Sr2RhPd3Ge4 (P-4m2) | r2SCAN meta-GGA | 4p orbital population per Ge atom (occupied states) 3.0 | centroid of the occupied Ge 4p PDOS (E_F = 0) -3.16 eV
MgNbNi2 (P4/mmm) | r2SCAN meta-GGA | 4d orbital population per Nb atom (occupied states) 4.4 | centroid of the occupied Nb 4d PDOS (E_F = 0) -2.48 eV | 3d orbital population per Ni atom (occupied states) 8.9 | centroid of the occupied Ni 3d PDOS (E_F = 0) -2.02 eV
Li4PbNiO6 (C2) | r²SCAN+U | 2p orbital population per O atom (occupied states) 5.0 | centre of gravity of the occupied O 2p states with respect to the top of the valence band -1.96 eV
CdFeTi(PO4)3 (R3c) | r²SCAN+U | 3p orbital population per P atom (occupied states) 1.0 | centre of gravity of the occupied P 3p states with respect to the top of the valence band -5.22 eV | 2p orbital population per O atom (occupied states) 5.1 | centre of gravity of the occupied O 2p states with respect to the top of the valence band -3.03 eV
K3NaU2Se6 (C2/m) | r²SCAN+rVV10 | 3p orbital population per K atom (occupied states) 6.0 | centroid of the occupied K 3p PDOS (E_F = 0) -14.32 eV | 6d orbital population per U atom (occupied states) 2.4 | 5f orbital population per U atom (occupied states) 2.9 | centroid of the occupied U 5f PDOS (E_F = 0) -1.03 eV | 4p orbital population per Se atom (occupied states) 4.7
LaRu3Si2 (P6/mmm) | r2SCAN meta-GGA | 3p orbital population per Si atom (occupied states) 2.6 | centroid of the occupied Si 3p PDOS (E_F = 0) -4.05 eV
Tl3Ni2PaO6 (C2/m) | r²SCAN+U | 6s orbital population per Tl atom (occupied states) 1.6 | centre of gravity of the occupied Tl 6s states with respect to the top of the valence band -4.15 eV | 6p orbital population per Tl atom (occupied states) 0.9 | centre of gravity of the occupied Tl 6p states with respect to the top of the valence band -4.16 eV | 3d orbital population per Ni atom (occupied states) 8.2 | centre of gravity of the occupied Ni 3d states with respect to the top of the valence band -2.99 eV
CsMnPuS3 (Cmcm) | r²SCAN+rVV10 | 5p orbital population per Cs atom (occupied states) 6.0 | centre of gravity of the occupied Cs 5p states with respect to the top of the valence band -8.76 eV | 3d orbital population per Mn atom (occupied states) 5.3 | centre of gravity of the occupied Mn 3d states with respect to the top of the valence band -3.15 eV | 6d orbital population per Pu atom (occupied states) 2.2 | 5f orbital population per Pu atom (occupied states) 5.3
NaLi3NiTeO6 (C2) | r²SCAN+U | 3d orbital population per Ni atom (occupied states) 8.2 | centre of gravity of the occupied Ni 3d states with respect to the top of the valence band -2.44 eV | 5s orbital population per Te atom (occupied states) 0.7 | centre of gravity of the occupied Te 5s states with respect to the top of the valence band -9.33 eV | 5p orbital population per Te atom (occupied states) 1.3 | centre of gravity of the occupied Te 5p states with respect to the top of the valence band -5.47 eV
RbAcSnSe3 (P21/m) | r²SCAN+rVV10 | 4p orbital population per Rb atom (occupied states) 6.0 | centre of gravity of the occupied Rb 4p states with respect to the top of the valence band -10.92 eV | 6d orbital population per Ac atom (occupied states) 1.8 | 5f orbital population per Ac atom (occupied states) 0.4 | centre of gravity of the occupied Ac 5f states with respect to the top of the valence band -2.14 eV | 5s orbital population per Sn atom (occupied states) 1.7
Y2ScRhAl3Si2 (Amm2) | r2SCAN meta-GGA | 4d orbital population per Y atom (occupied states) 2.2 | centroid of the occupied Y 4d PDOS (E_F = 0) -2.76 eV | 3d orbital population per Sc atom (occupied states) 1.8 | centroid of the occupied Sc 3d PDOS (E_F = 0) -2.20 eV | 4d orbital population per Rh atom (occupied states) 8.4 | centroid of the occupied Rh 4d PDOS (E_F = 0) -3.05 eV
C14H14Cl2N4Zn (P2_1) | r²SCAN+rVV10 | 1s orbital population per H atom (occupied states) 0.7 | centre of gravity of the occupied H 1s states with respect to the top of the valence band -5.54 eV | 3p orbital population per Cl atom (occupied states) 5.7 | centre of gravity of the occupied Cl 3p states with respect to the top of the valence band -1.08 eV